DFT results

Formula	Symmetry	Case	Theory	Remark	Result	experiment
K3NiO2	P4/mmm	-	DFT (r2SCAN)	-	largest atomic magnetic moment 1.09 μB; saturation magnetization 0.00 T; absolute spin polarisation at the Fermi level 0.0 %; energetic preference for ferromagnetism over the lowest-lying alternative ordering -18 meV per magnetic atom	-
AsGeRh	Pmn2₁	-	r²SCAN+rVV10	-	net spin moment 0.00 μB per atom	-
antifluorite Li₂Te	Fm3̄m	-	HSE06@PBE	-	calculated bandgap energy 3.13 eV	-
CuAu3	Pm-3m	-	DFT (PBEsol)	-	λ_ep⟨(ħω)²⟩ 24 meV²; logarithmically averaged phonon energy ħω_log 8.9 meV	-
GaHf₂Sb₃	P4̄m2	-	r²SCAN+rVV10	-	formation enthalpy -0.54 eV/atom	-
NbO₄Y	P4̄m2	at 2 GPa	GW (G0W0 from PBE)	-	calculated bandgap energy 2.76 eV	NbO4Y (C2/c) at ambient pressure: band gap 4.1 eV
C₃NTi₄	I4/mmm	-	DFT (r2SCAN)	-	crystallographic density D_x 5.04 g/cm3; formation energy ΔE_cp relative to the most competing phases -3 meV atom⁻¹; E_coh 7.05 eV/atom; N(E_F) 0.22 per eV per atom	-
Fe₂N₅Tb₃	Immm	-	DFT (r2SCAN)	4f levels left out	calculated direct band gap 0.42 eV	-